DFT results

[r2SCAN+SOC] ZrP2 (Pnma), electrons in the conduction band (remark: The undoped crystal's own electrons and holes change the coefficient by 10 μV/K or more up to 10²¹ per cm³ at 300 K, up to 10²¹ at 600 K and up to 10²¹ at 900 K, and the second set's often at heavier doping and lower temperature too. Those values hang on the overlap, and on giving electrons and holes the same relaxation time. r2SCAN can close a real gap. HSE06 gives these bands no gap): Seebeck coefficient α for a doping density of 1e+21/cm³ at room temperature = -8 μV K⁻¹
[r2SCAN+rVV10] BaSb2F12 (P-1): Ba rms displacement from equilibrium along a, ⟨u_a²⟩^(1/2), at 298 K = 0.108 Å, rms displacement of Ba along the b axis at 298 K = 0.105 Å, u_rms of Ba along c at 298 K = 0.119 Å, Sb rms displacement from equilibrium along a, ⟨u_a²⟩^(1/2), at 298 K = 0.103 Å, rms displacement of Sb along the b axis at 298 K = 0.100 Å, u_rms of Sb along c at 298 K = 0.100 Å
[r2SCAN meta-GGA] Ba2CoSbO6 (Fm-3m) (remark: not the ground state; doubtful: the run may have ended in a false, metastable or unconverged electronic or spin state; without LO-TO splitting): highest phonon wavenumber at q = 0 (without LO–TO splitting) = 573 cm-1
[r2SCAN meta-GGA] Li8Sb(10-12) (P-3m1): WF = 2.7 eV
[HSE06 hybrid DFT] Mg4ScRh5(110) (P4/mmm), t_film = 8.8 Å: D(E) averaged from about 0.2 eV below to about 0.2 eV above E_F = 0.437 states/eV per atom
[HSE06 hybrid DFT] LiPF6 (Fm-3m): calculated E_gap = 10.4 eV
[a dielectric-dependent hybrid+SOC] SrHf0.25Sn0.75O3/PbHfO3 on SrHf0.25Sn0.75O3(001) (remark: this method failed a lab check: barrier for electrons): E_c(PbHfO3) - E_c(SrHf0.25Sn0.75O3) = -0.404 eV
[r2SCAN+rVV10] CdTe(110) with an Ag2SO4(011) overlayer: ideal work of separation = 0.60 J m-2, minimum atom–atom distance between film and substrate = 2.26 Å, interface dipole = 0.76 eV
[r2SCAN meta-GGA] VCr2Pt8 (Immm): magnetic moment = 0.0 μ_B/atom
[r2SCAN meta-GGA] MgAl2HfN4 (Pc): high-frequency dielectric constant ε_∞ = 4.81, lowest optical phonon frequency at Γ = 117 cm-1, wavenumber of the highest vibrational mode at the Brillouin zone center with TO–LO splitting = 848 cm-1, mean wavenumber of the polar vibrational modes = 536 cm-1
[r2SCAN meta-GGA] CaCo2O4 (P2_1/m): ρ_calc = 4.94 g cm⁻³, decomposition energy (negative if stable) = -37 meV atom⁻¹, E_coh per atom = 5.19 eV per atom
[HSE06+D3(BJ)] Y4Se3SCl4 (Fmm2), sheared by +0.75% between the [100] and [001] axes: calculated direct gap E_g,dir = 3.337 eV, E(ε) − E(0) = 0.037 meV atom⁻¹, shearing stress (τ) = 0.059 GPa
[r2SCAN meta-GGA] YTiNb (P21/m): ρ_calc = 5.59 g cm⁻³, decomposition energy (negative if stable) = 66 meV atom⁻¹, E_coh per atom = 5.01 eV per atom, density of states at the Fermi energy = 1.08 per eV per atom
[r2SCAN+U] tetragonal SrCrO3 (P4/mmm): unscreened plasma frequency = 2.47 eV, square root of the mean-square Fermi velocity = 2.09 ×10⁵ m/s, ρ·λ = 18.9 ×10⁻¹⁶ Ω m², minimum unscreened plasma frequency = 0.54 eV, Drude plasma energy (maximum over directions) = 3.00 eV, product of bulk resistivity and mean free path (ρ_0λ) along the optimal axis = 12.9 ×10⁻¹⁶ Ω m²
[r2SCAN meta-GGA] SrZnO2 (P3_121): per-axis rms displacement of Sr atoms from equilibrium at 298 K = 0.111 Å, per-axis rms displacement of Zn atoms from equilibrium at 298 K = 0.094 Å, per-axis rms displacement of O atoms from equilibrium at 298 K = 0.115 Å
[HSE06 hybrid DFT] wurtzite AlN (P6_3mc), S–S complex (S_N–S_N): net spin moment at charge +2 = 0 μB, net spin moment at charge +1 = 1 μB, net spin moment at charge 0 = 0 μB, net spin moment at charge -1 = 1 μB
[r2SCAN meta-GGA] RuZn (Pm-3m): mean atomic volume = 14 Å^3/atom
[r2SCAN meta-GGA] Al2TeS2 (I41md), (100) surface: specific surface energy = 0.6 J m-2
[HSE03] ZrPt2Ag (I4/mmm), Ga at the Pt position, substitution level 1/16: D(E) averaged from about 0.4 eV below to about 0.4 eV above E_F = 0.311 states/eV per atom
[HSE06 hybrid DFT] amorphous Y40O60 (at.%), holes trapped by the film itself, avg. over sites (remark: this method failed its lab check; a learned potential made the glass): effective on-site correlation energy U at charge +1 = -0.65 eV
[r2SCAN meta-GGA] Eu2Pt3Si5 (Ibam): calculated band gap including spin-orbit coupling = 0.00 eV
[r2SCAN meta-GGA] LaAu2AlSi (P4/nmm): C11 = 186 GPa, C12 = 55.6 GPa, C13 = 92.8 GPa, C33 = 151 GPa, C44 = 66.3 GPa, C66 = 45.5 GPa
[r2SCAN meta-GGA] cubic SrSnO3 (Pm-3m): Fröhlich polaron constant α of conduction electrons = 1.91, electron polaron stabilization energy = 98 meV, electron polaron mass = 0.33 m0, hole Fröhlich parameter α_h = 5.03, polaron binding energy for holes = 272 meV, hole effective mass including the polaron correction = 7.9 m0
[r2SCAN+SOC] Rb4BeSb2 (R-3m): spin splitting of the valence band = 0.00 meV, k-linear spin-splitting coefficient of the valence band = 0.00 eV Å, conduction-electron spin splitting = 0.00 meV, conduction-band spin-splitting coefficient α = 0.00 eV Å
[r2SCAN+rVV10] La6SbP4 (Cmcm): calculated band gap including spin-orbit coupling = 0.00 eV
[r2SCAN+U] BiNiO3 (Pnma): heat of formation = -1.2 eV per atom
[r2SCAN meta-GGA] Mn3V(PO4)6(01-12) (R3), half a plane of O termination above O: WF = 8.1 eV
[r2SCAN+rVV10] CaNiIn4 (Cmcm): magnetic moment = 0.0 μ_B/atom
[WC] KYIn2Cl6 (R3), 40% unlike-species pairs, R3 ordering (remark: doubtful: it includes the strain energy of another functional's geometry): configurational energy relative to the ordered R3 structure containing 100% unlike pairs = 2.010 meV atom⁻¹
[r2SCAN meta-GGA] Zr2VGa2 (P4/mbm): heat of formation = -0.6 eV per atom
[DFT (PBEsol)] MgAu4CuAl2 (R-3m): heat of formation = -0.4 eV per atom
[r2SCAN meta-GGA] Hf2ZrNi2Pd2P4 (Pm): interband contribution to ε_2 at 0.5 eV = 19, interband contribution to ε_2 at 0.75 eV = 20, interband contribution to ε_2 at 1 eV = 30, interband contribution to ε_2 at 1.25 eV = 25, interband contribution to ε_2 at 1.5 eV = 21, interband contribution to ε_2 at 2 eV = 22